According to r2SCAN, Zn4Ni2Ba3 in C2/m, monoclinic has a bare plasma frequency ωpl of 3.03 eV, a Fermi-surface rms average of vF of 3.60 ×10⁵ m/s, a ρ0 × λ of 21.2 ×10⁻¹⁶ Ω m², a ħω_p,min of 2.16 eV, a maximum plasma frequency of 3.59 eV and an electrical resistivity times electron mean free path (ρ·λ) for transport along the best axis of 17.2 ×10⁻¹⁶ Ω m². According to r2SCAN, Pd4Sr3As4 in Immm, orthorhombic has a bare plasma frequency ωpl of 3.39 eV, a Fermi-surface rms average of vF of 4.30 ×10⁵ m/s, a ρ0 × λ of 19.6 ×10⁻¹⁶ Ω m², a ħω_p,min of 2.79 eV, a maximum plasma frequency of 4.00 eV and an electrical resistivity times electron mean free path (ρ·λ) for transport along the best axis of 15.4 ×10⁻¹⁶ Ω m². According to r2SCAN, GaCa2SrO in P4/mmm, tetragonal has a bare plasma frequency ωpl of 3.23 eV, a Fermi-surface rms average of vF of 4.02 ×10⁵ m/s, a ρ0 × λ of 22.6 ×10⁻¹⁶ Ω m², a ħω_p,min of 1.89 eV, a maximum plasma frequency of 3.73 eV and an electrical resistivity times electron mean free path (ρ·λ) for transport along the best axis of 16.4 ×10⁻¹⁶ Ω m². At the r2SCAN level, Pt2Mg3Sc3 in P-62m, hexagonal shows a bare plasma frequency ωpl of 3.63 eV, a Fermi-surface rms average of vF of 3.99 ×10⁵ m/s, a ρ0 × λ of 16.0 ×10⁻¹⁶ Ω m², a ħω_p,min of 3.26 eV, a maximum plasma frequency of 3.81 eV and an electrical resistivity times electron mean free path (ρ·λ) for transport along the best axis of 14.9 ×10⁻¹⁶ Ω m². At the r2SCAN level, BeZn3Rb2F12 in R-3m, rhombohedral shows a bare plasma frequency ωpl of 1.28 eV, a Fermi-surface rms average of vF of 1.82 ×10⁵ m/s, a ρ0 × λ of 59.0 ×10⁻¹⁶ Ω m², a ħω_p,min of 1.27 eV, a maximum plasma frequency of 1.30 eV and an electrical resistivity times electron mean free path (ρ·λ) for transport along the best axis of 54.2 ×10⁻¹⁶ Ω m². At the r2SCAN level, GaAu2Ag8 in C2/m, monoclinic shows a bare plasma frequency ωpl of 7.11 eV, a Fermi-surface rms average of vF of 11.1 ×10⁵ m/s, a ρ0 × λ of 11.3 ×10⁻¹⁶ Ω m², a ħω_p,min of 6.76 eV, a maximum plasma frequency of 7.31 eV and an electrical resistivity times electron mean free path (ρ·λ) for transport along the best axis of 10.7 ×10⁻¹⁶ Ω m². According to r2SCAN, La2Fe5C4 in Fmmm has a bare plasma frequency ωpl of 2.56 eV, a Fermi-surface rms average of vF of 2.25 ×10⁵ m/s, a ρ0 × λ of 18.7 ×10⁻¹⁶ Ω m², a ħω_p,min of 2.46 eV, a maximum plasma frequency of 2.75 eV and an electrical resistivity times electron mean free path (ρ·λ) for transport along the best axis of 17.9 ×10⁻¹⁶ Ω m². At the r2SCAN level, Mg2CuAuBi2 in Pm shows a bare plasma frequency ωpl of 2.70 eV, a Fermi-surface rms average of vF of 6.35 ×10⁵ m/s, a ρ0 × λ of 45.0 ×10⁻¹⁶ Ω m², a ħω_p,min of 2.55 eV, a maximum plasma frequency of 2.89 eV and an electrical resistivity times electron mean free path (ρ·λ) for transport along the best axis of 39.3 ×10⁻¹⁶ Ω m². According to r2SCAN, RhTi6P2 in P-62m, hexagonal has a bare plasma frequency ωpl of 3.17 eV, a Fermi-surface rms average of vF of 2.53 ×10⁵ m/s, a ρ0 × λ of 13.1 ×10⁻¹⁶ Ω m², a ħω_p,min of 2.34 eV, a maximum plasma frequency of 4.38 eV and an electrical resistivity times electron mean free path (ρ·λ) for transport along the best axis of 7.15 ×10⁻¹⁶ Ω m². At the r2SCAN level, Sr2N2F in C2/c, monoclinic shows a bare plasma frequency ωpl of 0.48 eV, a Fermi-surface rms average of vF of 1.35 ×10⁵ m/s, a ρ0 × λ of 312 ×10⁻¹⁶ Ω m², a ħω_p,min of 0.21 eV, a maximum plasma frequency of 0.68 eV and an electrical resistivity times electron mean free path (ρ·λ) for transport along the best axis of 166 ×10⁻¹⁶ Ω m². According to r2SCAN, Nb5Ti5Sb6 in Amm2, orthorhombic has a bare plasma frequency ωpl of 1.71 eV, a Fermi-surface rms average of vF of 1.88 ×10⁵ m/s, a ρ0 × λ of 33.3 ×10⁻¹⁶ Ω m², a ħω_p,min of 1.66 eV, a maximum plasma frequency of 1.78 eV and an electrical resistivity times electron mean free path (ρ·λ) for transport along the best axis of 32.0 ×10⁻¹⁶ Ω m². According to r2SCAN, AlCuPd2 in Fm-3m, cubic has a bare plasma frequency ωpl of 7.36 eV, a Fermi-surface rms average of vF of 8.52 ×10⁵ m/s and a ρ0 × λ of 8.03 ×10⁻¹⁶ Ω m². According to r2SCAN, In4Ag8Ca in I4/mmm, tetragonal has a bare plasma frequency ωpl of 5.36 eV, a Fermi-surface rms average of vF of 8.93 ×10⁵ m/s, a ρ0 × λ of 16.4 ×10⁻¹⁶ Ω m², a ħω_p,min of 4.92 eV, a maximum plasma frequency of 6.15 eV and an electrical resistivity times electron mean free path (ρ·λ) for transport along the best axis of 12.6 ×10⁻¹⁶ Ω m². At the r2SCAN level, Zr3GeAs2 in Immm shows a bare plasma frequency ωpl of 5.04 eV, a Fermi-surface rms average of vF of 6.61 ×10⁵ m/s, a ρ0 × λ of 13.2 ×10⁻¹⁶ Ω m², a ħω_p,min of 4.80 eV, a maximum plasma frequency of 5.35 eV and an electrical resistivity times electron mean free path (ρ·λ) for transport along the best axis of 12.4 ×10⁻¹⁶ Ω m². According to r2SCAN, RuNiScY in P4mm, tetragonal has a bare plasma frequency ωpl of 3.69 eV, a Fermi-surface rms average of vF of 5.10 ×10⁵ m/s, a ρ0 × λ of 19.5 ×10⁻¹⁶ Ω m², a ħω_p,min of 3.14 eV, a maximum plasma frequency of 4.60 eV and an electrical resistivity times electron mean free path (ρ·λ) for transport along the best axis of 13.8 ×10⁻¹⁶ Ω m². At the r2SCAN level, Zn2Rh in I4_1/amd, tetragonal shows a bare plasma frequency ωpl of 4.36 eV, a Fermi-surface rms average of vF of 5.32 ×10⁵ m/s, a ρ0 × λ of 15.0 ×10⁻¹⁶ Ω m², a ħω_p,min of 2.90 eV, a maximum plasma frequency of 4.93 eV and an electrical resistivity times electron mean free path (ρ·λ) for transport along the best axis of 12.1 ×10⁻¹⁶ Ω m².